First-principles data

Formula	Symmetry	Case	Functional	Remark	Hg–neighbour distance averaged over the 2 closest atoms [Å]
ordered BaZn0.5Hg0.5O2	P2/m, no. 10	1/1 SL	DFT (r2SCAN)	doubtful: two programs disagree under PBEsol	1.971